Calculated properties

At the DFT-r2SCAN level, AlCuTeS (I212121, no. 24) shows an occupied Te 5p band centre relative to the VBM of -3.06 eV, a number of electrons in occupied 3p states per S atom of 4.8 and an occupied S 3p band centre relative to the VBM of -4.41 eV.

At the DFT-HSE06 level, Ga2CoO4 (Fd-3m, no. 227) shows a ΔEf of -1.87 eV atom⁻¹.

According to r2SCAN+rVV10, the (110) Hg3MgTe4 surface (Pmn21, no. 31) (HgTe termination above HgTe, HgTe and MgTe) has a surface energy per unit area of 0.23 J/m^2.

At the DFT-r2SCAN level, Pt2MgSi2 (C2/m, no. 12) shows an elastic modulus c46 of -13.2 GPa.

At the DFT-r2SCAN level, CoFeTi2Sb2 (R3m, no. 160) shows a Js of 0.11 T and a degree of spin polarisation at the Fermi energy of -95 %.

According to r2SCAN+U, V3OF5 (C2/m, no. 12) has an atomic volume of 11.9 Å³/atom.

At the DFT-r2SCAN level, Au2MgSrGe2 (P-3m1, no. 164) shows a R(450 nm) of 39 %, a R(550 nm) of 41 %, a R(633 nm) of 51 % and a R(650 nm) of 53 %.

At the r2SCAN+SOC level, the (10-10) Rh3Y2Mg surface (P-3m1, no. 164) (thickness t = 8.1 Å) (remark: doubtful: it includes the strain energy of another functional's geometry) shows a surface energy per unit area of 1.62 J/m^2.

At the DFT-PBEsol level, RhYBC (P4/nmm, no. 129) shows a min. optical phonon freq. at Γ (imag. as negative) of 105.2 cm-1, a phonon-limited basal-plane resistivity at 300 K of 12.19 micro-ohm cm, a phonon-induced electrical resistivity in the c direction at 300 K of 17.71 micro-ohm cm, an electron-phonon coupling constant λ of 0.317 and an electronic mean free path ℓ at 300 K of 9.687 nm.

According to DFT-r2SCAN, In3Ni3Y2La (Amm2, no. 38) has a number of electrons in occupied 3d states per Ni atom of 8.9, a band center ε_3d − EF of occupied Ni states of -1.64 eV, a number of electrons in occupied 5s states per In atom of 1.2, a band center ε_5s − EF of occupied In states of -5.83 eV, a number of electrons in occupied 5p states per In atom of 2.3 and a band center ε_5p − EF of occupied In states of -2.44 eV.

According to DFT-r2SCAN, AuGa2 (Fm-3m) has a mean on-site force constant Φii of Au of 120 N/m and a mean on-site force constant Φii of Ga of 79 N/m.

According to DFT-r2SCAN, TlBe2F5 (C2/c) has a pressure derivative of the band gap of -104 meV/GPa, a calculated volume deformation potential of the band gap aV of 2.37 eV, a calculated direct band gap deformation potential ∂Eg,dir/∂ln V of 0.34 eV and an incompressibility K of 22.7 GPa.

According to DFT-r2SCAN, Ru2Al3 (I4/mmm) (-1.5% uniaxial strain along [100]) has a cell parameter along the c axis of 14.32 Å, a crystal density of 7.007 g/cc, an avg. NN distance rNN of 2.532 Å, a minimum distance from Ru to its nearest neighbors of 2.505 Å, a longest Ru bond length in the first coordination shell of 3.089 Å and an average lateral strain of 0.407 %.

According to r2SCAN shifted to the HSE06 gap, AgZn3(CO3)4 (C2) has a calculated energy difference ΔE (absorption onset minus band gap) of 0.01 eV, an absorption threshold for vertical transitions at α = 10 μm⁻¹ of 1.34 eV, a direct-transition absorption coefficient α(589 nm) of 9.5 per μm and an ideal solar cell efficiency η (thickness L = 0.5 μm, direct absorption) of 32.7 %.

At the r2SCAN+rVV10 level, CdRbCl2F (P4/mmm, no. 123) shows a ΔEf of -2.11 eV atom⁻¹.

At the r2SCAN+U level, Ce2KCl6 (C2/c, no. 15) shows a convex hull distance ΔE_hull of 0.0 meV per atom and a crystal density of 2.95 g/cc.